First-principles data

Q: What does r²SCAN+U give for Na2NiPuO6 in P21/c, monoclinic?
A: The electron effective mass m* is 7.00 m0.

Task: estimate the DFT (r2SCAN) result for La2NiPt3Al4 in P-4m2, tetragonal.
Answer: calculated SOC-corrected band gap 0.00 eV

Task: estimate the PET-OMat-S (machine-learned potential) result for Hf8Fe3Ni in P422, tetragonal.
Answer: lowest Γ-point phonon frequency excluding acoustic modes (imaginary reported as negative) 60.51 cm⁻¹

Task: estimate the DFT (r2SCAN) result for YPd6Ge in P4/mmm, tetragonal.
Answer: real part of the dielectric function at 633 nm 4.8 and ε″(633 nm) 29

Task: estimate the r²SCAN+U result for MnFeSbO6 in P42nm, tetragonal (for T = 300 K).
Answer: frequency at which the normalised accumulated lattice thermal conductivity for 100 nm crystallites reaches 50% 126 cm⁻¹ and frequency at which the normalised accumulated lattice thermal conductivity for 100 nm crystallites reaches 90% 279 cm⁻¹

Q: What does PBEsol+DMFT at 600 K with a fixed double counting give for NbFe4Al7 in P4/mmm, tetragonal (double counting: fixed, bands: pbesol, kelvin: 600)?
A: The magnetic-ion contribution to the states at the poorer edge of the DMFT gap (0 if there is no gap or a wide band sets it) is 0.00 %.

Task: estimate the hybrid DFT (HSE06) result for a (001)-oriented TiPdSi surface in Pnma, orthorhombic (slab thickness = 14.7 Å).
Answer: calculated electronic band gap 0.00 eV

Q: What does r²SCAN+rVV10 give for the cubic ErNiSb(100)/matlockite-type CaHBr(001) interface?
A: The work per unit area to separate the interface into two free surfaces is 0.48 J m⁻², the d_min (film–substrate) is 2.42 Å and the interface dipole is 0.54 eV.

Q: What does r²SCAN with HSE06 band edges give for the V_In defect in InGa2N3 in Cmc21, orthorhombic (chemical potentials set by the host's decomposition products) (remark: further charges may be stable)?
A: The energy of formation for net charge -3 with the electron chemical potential at the VBM is 10.84 eV.

Q: What does N12 give for Cd3HgS2Te2 in P3m1, trigonal (+1% uniaxial deformation along [0001]) (remark: without LO-TO splitting)?
A: The maximum zone-center phonon frequency (no LO-TO splitting) is 270 cm⁻¹.

Task: estimate the hybrid DFT (HSE06) result for SnIr3O8 in Immm.
Answer: DOS within ~0.4 eV of EF 0.328 states/eV per atom

Task: estimate the hybrid DFT (HSE06) result for a vacancy of O next to interstitial H in Cu2O in Pn-3m.
Answer: pairing energy for neutral defects (positive = bound) 0.38 eV

Task: estimate the DFT (r2SCAN) result for Y2AuGa7 in P4mm, tetragonal.
Answer: plasma frequency 3.12 eV, square root of the mean-square Fermi velocity 6.01 ×10⁵ m/s, product of resistivity and mean free path 33.5 ×10⁻¹⁶ Ω m², smallest principal plasma frequency 1.70 eV, largest principal value of ωp 3.63 eV and electrical resistivity times electron mean free path (ρ·λ) for transport along the best axis 25.7 ×10⁻¹⁶ Ω m²

Task: estimate the hybrid DFT (HSE06) result for LiHgBiF6 in P3.
Answer: calculated electronic band gap 4.72 eV

Task: estimate the r²SCAN+SOC result for p-type transport in bismuth disulfide (BiS2) in P21, monoclinic (remark: The undoped crystal's own electrons and holes change the coefficient by 10 μV/K or more up to 10¹⁸ per cm³ at 600 K and up to 10¹⁹ at 900 K, and the second set's often at heavier doping and lower temperature too. Those values, of which some even have their sign reversed, hang on the gap, and on giving electrons and holes the same relaxation time. r2SCAN usually makes a gap too narrow. HSE06 gives these bands a gap of 0.96 eV).
Answer: Seebeck coefficient S at T = 900 K and doping concentration 1e+18 cm⁻³ -49 uV/K, Seebeck coefficient S at T = 900 K and doping concentration 1e+19 cm⁻³ 436 uV/K, Seebeck coefficient S at T = 900 K and doping concentration 1e+20 cm⁻³ 342 uV/K and Seebeck coefficient S at T = 900 K and doping concentration 1e+21 cm⁻³ 151 uV/K

Task: estimate the hybrid DFT (HSE06) result for BaCuScTe3 in P21/m, monoclinic.
Answer: calculated electronic band gap 0.80 eV

Q: What does DFT (r2SCAN) give for Gd2Pt3InGa4 in Cmc21, orthorhombic?
A: The elastic shear modulus is 42.0 GPa, the Young's modulus E is 113 GPa, the negative ratio of transverse to axial strain is 0.34, the ρ is 11.5 g/cm3, the bulk modulus B is 117 GPa and the universal anisotropy index (5G_V/GR + KV/KR − 6) is 0.11.

Q: What does DFT (r2SCAN) give for a (10-11)-oriented Ti3V2Ge3 surface in P63/mcm, hexagonal?
A: The E_surf is 2.20 J m⁻².

Task: estimate the DFT (r2SCAN) result for ScPtCu2 in Pmmn, orthorhombic.
Answer: mean ε2 over 800–2500 nm (interband only, no Drude term) 27

Q: What does DFT (r2SCAN) give for GaOF in P41212, tetragonal?
A: The C11 is 82.8 GPa, the C12 is 65.7 GPa, the C13 is 124 GPa, the C33 is 349 GPa, the C44 is 57.5 GPa and the C66 is 23.5 GPa.

Task: estimate the r²SCAN+SOC result for LiGe in I41/a, tetragonal (remark: The undoped crystal's own electrons and holes change the coefficient by 10 μV/K or more up to 10²⁰ per cm³ at 300 K, up to 10²⁰ at 600 K and up to 10²⁰ at 900 K, and the second set's often at heavier doping and lower temperature too. Those values, of which some even have their sign reversed, hang on the overlap, and on giving electrons and holes the same relaxation time. r2SCAN can close a real gap. HSE06 gives these bands no gap).
Answer: σ/τ (undoped, 300 K) 28 ×10¹⁸ per Ω m s, σ/τ (undoped, 600 K) 32 ×10¹⁸ per Ω m s and σ/τ (undoped, 900 K) 39 ×10¹⁸ per Ω m s

Task: estimate the DFT (r2SCAN) result for Pd6Sn2Ge in P-62m, hexagonal.
Answer: L* 82, CIELAB a* -4, yellowness (b*) 4 and colour coordinate C* (CIELAB) 6

Q: What does r²SCAN+rVV10 give for AgSbTe in C2/m?
A: The C44 is 26.9 GPa, the C55 is 21.8 GPa, the C66 is 17.5 GPa, the C15 is -6.8 GPa, the C25 is 15.4 GPa and the C35 is 8.3 GPa.

Task: estimate the r²SCAN with HSE06's shift result for Si0.6Al0.18Zr0.13Mg0.09O1.82 glass (remark: a learned potential made the glass).
Answer: calculated Tauc optical gap 5.928 eV and index of refraction at 633 nm 1.604

Task: estimate the DFT-LDA result for Pb substituting for Al (site 2 of 3) in GaAl3As4 in P3m1 (1 in 12) (remark: doubtful: it includes the strain energy of another functional's geometry).
Answer: substitutional energy 2.01 eV

Q: What does r²SCAN with HSE06 band edges give for the Cl_O defect in calcium magnesium diphosphate (CaMgP2O7) in P-1, triclinic (lattice site 2i, frac. coords [0.37, 0.1, 0.66])?
A: The transition level (1+/1-) above Ev is 4.49 eV and the transition level (1+/1-) below Ec is 2.72 eV.

Task: estimate the DFT (r2SCAN) result for MnRhCu2 in P4/mmm, tetragonal.
Answer: N(EF) 0.40 per eV per atom

Task: estimate the r²SCAN+rVV10 shifted to the HSE06 gap result for HfSnS4 in P2/m, monoclinic.
Answer: calculated absorption threshold measured from the band-gap energy 1.03 eV, lowest photon energy with direct absorption coefficient α_dir ≥ 10 μm⁻¹ 2.59 eV, absorption coefficient at 589 nm from direct transitions 5.1 per μm and ideal PCE at 0.5 μm absorber thickness (direct transitions only) 9.6 %

Q: What does GW (G₀W₀@r²SCAN) give for In2TeS2 in I41md?
A: The calculated min. direct gap is 2.99 eV, the quasiparticle renormalization factor Z at the VBM is 0.76, the Z factor at the conduction band edge is 0.80, the calculated SOC-corrected band gap is 2.88 eV and the calculated spin-orbit-corrected direct band-gap energy is 2.88 eV.

Q: What does DFT (r2SCAN) give for Nb2VRu5 in Pbam, orthorhombic?
A: The mean ε2 over 800–2500 nm (interband only, no Drude term) is 46.

Q: What does hybrid DFT (HSE06) give for Ca4ScNb3N8 in R-3m, rhombohedral?
A: The calculated electronic band gap is 0.00 eV.

Task: estimate the r²SCAN+rVV10 result for a randomly mixed alloy of Sr2.688Ba0.312GeO in Pnma, orthorhombic.
Answer: formation energy -1.62 eV per atom